r2SCAN predicts that ordered Sr0.5Ca0.5Ga2 (Immm, No. 71) has an E_above_hull of 21 meV atom⁻¹, a cohesive energy of the solid of 3.12 eV/atom, a total DOS at the Fermi energy of 0.39 per eV per atom, an unrenormalised electronic heat capacity coefficient of 2.76 mJ/(mol K²) and a crystallographic density Dx of 4.62 g/cm3.
r2SCAN predicts that Au2AgAl (Imm2) has an E_above_hull of 58 meV atom⁻¹, a cohesive energy of the solid of 3.52 eV/atom, a total DOS at the Fermi energy of 0.22 per eV per atom, an unrenormalised electronic heat capacity coefficient of 2.08 mJ/(mol K²), a crystallographic density Dx of 13.14 g/cm3 and a formation energy E_f calculated with spin–orbit coupling (SOC) of -0.209 eV/atom.
r2SCAN gives Li5MgAu6 (P2/m) an E_above_hull of 3 meV atom⁻¹, a cohesive energy of the solid of 3.06 eV/atom, a total DOS at the Fermi energy of 0.24 per eV per atom, an unrenormalised electronic heat capacity coefficient of 6.8 mJ/(mol K²), a crystallographic density Dx of 11.24 g/cm3 and a formation energy E_f calculated with spin–orbit coupling (SOC) of -0.542 eV/atom.
r2SCAN predicts that SrMgGe (P4/nmm, No. 129) has an E_above_hull of 0.0 meV atom⁻¹, a cohesive energy of the solid of 3.10 eV/atom, a total DOS at the Fermi energy of 0.019 per eV per atom, an unrenormalised electronic heat capacity coefficient of 0.12 mJ/(mol K²) and a crystallographic density Dx of 3.90 g/cm3.
r2SCAN gives Mn2PdAu2 (C2/m, No. 12) an E_above_hull of 26 meV atom⁻¹, a cohesive energy of the solid of 3.85 eV/atom, a total DOS at the Fermi energy of 0.34 per eV per atom, an unrenormalised electronic heat capacity coefficient of 4.00 mJ/(mol K²), a crystallographic density Dx of 12.73 g/cm3 and a formation energy E_f calculated with spin–orbit coupling (SOC) of -0.389 eV/atom.
r2SCAN predicts that ZrNi4Ga2Al (R-3m) has an E_above_hull of 76 meV atom⁻¹, a cohesive energy of the solid of 4.69 eV/atom, a total DOS at the Fermi energy of 0.60 per eV per atom, an unrenormalised electronic heat capacity coefficient of 11.28 mJ/(mol K²) and a crystallographic density Dx of 7.75 g/cm3.
r2SCAN gives Ca2Ni3GaAs4 (P-4m2, No. 115) an E_above_hull of 112 meV atom⁻¹, a cohesive energy of the solid of 3.88 eV/atom, a total DOS at the Fermi energy of 0.45 per eV per atom, an unrenormalised electronic heat capacity coefficient of 10.6 mJ/(mol K²) and a crystallographic density Dx of 6.08 g/cm3.
r2SCAN gives GdPdGe (Pmmn) an E_above_hull of 0.0 meV atom⁻¹, a cohesive energy of the solid of 5.00 eV/atom, a total DOS at the Fermi energy of 0.31 per eV per atom, an unrenormalised electronic heat capacity coefficient of 2.22 mJ/(mol K²) and a crystallographic density Dx of 9.38 g/cm3.